| Crystal | Symmetry | Method | Result |
|---|---|---|---|
| Ti3VMn4 | P4/mmm | PET-OMat-S (machine-learned potential) | unit cell volume 103.6 Å³; number of formula units Z 1 |
| NdHO | P4/nmm | r2SCAN meta-GGA | unit cell volume (24 atoms) 347.5 Å³ |
| Sc<sub>4</sub>TiNi<sub>5</sub> | P4/mmm | GGA-PBEsol | unit cell volume (10 atoms) 148.3 Å³ |
| Pb<sub>3</sub>(B<sub>3</sub>O<sub>7</sub>)(NO<sub>3</sub>) | Pnma | PBE0 | unit cell volume (Z = 4) 950.0 Å³ |
| K3SiS3 | C2/m | r2SCAN meta-GGA | unit cell volume 769.7 Å³; number of atoms in the cell 28 |
| Cs2Ag2SnTe4 | P42/mcm | GGA-PBE | unit cell volume (Z = 2) 731.9 Å³; volume per atom 40.66 Å³ |
| LaYN<sub>2</sub> | C2/m | GGA-PBE | unit cell volume (16 atoms) 268.5 Å³ |
| MgLuYAl | F-43m | HSE06 hybrid DFT | unit cell volume (16 atoms) 386.1 Å³ |
| In<sub>2</sub>AlP<sub>2</sub>As | P3m1 | PBE+D4 | unit cell volume (Z = 1) 148.5 Å³ |
| wurtzite GaAs | P6<sub>3</sub>mc | DFT-LDA | unit cell volume 88.37 Å³; number of formula units Z 2; volume per atom 22.09 Å³ |
| K<sub>2</sub>GeOS<sub>2</sub> | P2<sub>1</sub>/c | r2SCAN meta-GGA | unit cell volume 595.0 Å³; number of atoms in the cell 24 |
| CsTe3I | P4/nmm | r2SCAN meta-GGA | unit cell volume 471.5 Å³; number of atoms in the cell 10 |
| ThOS | P4/nmm | r2SCAN0 | unit cell volume (6 atoms) 106.1 Å³ |
| GaGe<sub>2</sub>Bi | I-42d | r2SCAN+rVV10 | unit cell volume 433.6 Å³; number of formula units Z 4 |
| NaCuHgSiS<sub>4</sub> | I-4 | r2SCAN meta-GGA | unit cell volume (16 atoms) 343.9 Å³ |
| Ti<sub>4</sub>CN<sub>2</sub> | I-4m2 | r2SCAN+D3(BJ)-ATM+SOC | unit cell volume 152.8 Å³; number of formula units Z 2; volume per atom 10.91 Å³ |